First-principles data

[r²SCAN+rVV10] trigonal Ba2CrTiSe6 in P-3m1: electric field gradient V_zz at Se = 7.94 ×10²¹ V/m², quadrupole asymmetry parameter for selenium = 0.55
[r2SCAN meta-GGA] tetragonal Hf5MoZn4 in P4/mmm: electric field gradient V_zz at Mo = 11.2 ×10²¹ V/m², quadrupole asymmetry parameter for molybdenum = 0.00, magnitude of the Mo quadrupole coupling constant = 5.95 MHz, frequency of the uppermost Mo NQR line = 1.78 MHz
[r2SCAN meta-GGA] orthorhombic VWPt2 in Cmmm: electric field gradient V_zz at W = -7.58 ×10²¹ V/m²
[r²SCAN+U] orthorhombic Li2AgCrF8 in Cmmm: electric field gradient V_zz at Li = -0.042 ×10²¹ V/m², quadrupole asymmetry parameter for lithium = 0.69, magnitude of the Li quadrupole coupling constant = 0.041 MHz, frequency of the uppermost Li NQR line = 0.022 MHz, electric field gradient V_zz at Ag = 12.2 ×10²¹ V/m², quadrupole asymmetry parameter for silver = 0.36
[r2SCAN meta-GGA] tetragonal Y2Pt4CuAl3 in P-4m2: electric field gradient V_zz at Y = 4.80 ×10²¹ V/m², quadrupole asymmetry parameter for yttrium = 0.23, electric field gradient V_zz at Cu = -1.27 ×10²¹ V/m², quadrupole asymmetry parameter for copper = 0.00, magnitude of the Cu quadrupole coupling constant = 6.74 MHz, frequency of the uppermost Cu NQR line = 3.37 MHz
[r2SCAN meta-GGA] tetragonal ZrCuAl2 in P4/mmm: electric field gradient V_zz at Zr = 2.22 ×10²¹ V/m², quadrupole asymmetry parameter for zirconium = 0.00, magnitude of the Zr quadrupole coupling constant = 9.43 MHz, frequency of the uppermost Zr NQR line = 2.83 MHz, electric field gradient V_zz at Cu = 3.42 ×10²¹ V/m², quadrupole asymmetry parameter for copper = 0.00
[r2SCAN meta-GGA] hexagonal AlRhO3 in P63/mmc: electric field gradient V_zz at Al = -0.177 ×10²¹ V/m², quadrupole asymmetry parameter for aluminum = 0.00, magnitude of the Al quadrupole coupling constant = 0.626 MHz, frequency of the uppermost Al NQR line = 0.188 MHz, electric field gradient V_zz at Rh = -1.34 ×10²¹ V/m², quadrupole asymmetry parameter for rhodium = 0.00
[r2SCAN meta-GGA] GaCr4S8 in F-43m: electric field gradient V_zz at Ga = 0.00 ×10²¹ V/m², electric field gradient V_zz at Cr = -0.30 ×10²¹ V/m², quadrupole asymmetry parameter for chromium = 0.00, magnitude of the Cr quadrupole coupling constant = 1.09 MHz, frequency of the uppermost Cr NQR line = 0.544 MHz
[r2SCAN meta-GGA] PbLuCuSe2S in Cmcm: electric field gradient V_zz at Pb = -7.20 ×10²¹ V/m², quadrupole asymmetry parameter for lead = 0.23, electric field gradient V_zz at Lu = -4.54 ×10²¹ V/m², quadrupole asymmetry parameter for lutetium = 0.37, magnitude of the Lu quadrupole coupling constant = 383 MHz, frequency of the uppermost Lu NQR line = 81.0 MHz
[r2SCAN meta-GGA] tetragonal Ti2NbZn in P4/mmm: electric field gradient V_zz at Ti = 1.10 ×10²¹ V/m², quadrupole asymmetry parameter for titanium = 0.00, magnitude of the Ti quadrupole coupling constant = 6.55 MHz, frequency of the uppermost Ti NQR line = 1.40 MHz, electric field gradient V_zz at Nb = 4.78 ×10²¹ V/m², quadrupole asymmetry parameter for niobium = 0.00
[r2SCAN meta-GGA] monoclinic Ca4Ag2Au5 in P2/m: electric field gradient V_zz at Ag = 10.6 ×10²¹ V/m², quadrupole asymmetry parameter for silver = 0.33
[r2SCAN meta-GGA] orthorhombic NbCo2B4 in Immm: electric field gradient V_zz at Nb = -4.21 ×10²¹ V/m², quadrupole asymmetry parameter for niobium = 0.04, magnitude of the Nb quadrupole coupling constant = 32.6 MHz, frequency of the uppermost Nb NQR line = 5.43 MHz, electric field gradient V_zz at Co = -1.72 ×10²¹ V/m², quadrupole asymmetry parameter for cobalt = 0.91